Calculated properties

| Formula | Symmetry | Method | Remark | Result |
|---|---|---|---|---|
| orthorhombic TaHfB2 | Amm2, No. 38 | DFT (r2SCAN) | - | total magnetic moment per formula unit 0.00 μB |
| Y3NiTe | C2/m | DFT (r2SCAN) | the magnetic order is undecided | net magnetic moment 0.73 μB per formula unit |
| Sr2CoGa2O6 | C2/m | OFR2 | another spin order may be lower | total spin moment per formula unit 3.00 μB |
| tetragonal CoCdO2 | P-4m2, No. 115 | DFT-PBE | not the ground state | net magnetic moment 3.07 μB/formula unit |
| BaCeSn2S6 | Pmc21 | DFT (r2SCAN) | - | net magnetic moment per f.u. 0.93 μ_B |
| hexagonal SnOsMn | P63/mmc, No. 194 | DFT-PBE | another spin order may be lower | magnetic moment 3.12 μB/formula unit |
| BaSrO2 | I41/amd | hybrid DFT (HSE06) | - | M_tot 0.00 μB per formula unit |
| hexagonal NbTe2 | P-6m2, No. 187 | r2SCAN+rVV10 | - | total magnetic moment 0.42 μB/formula unit |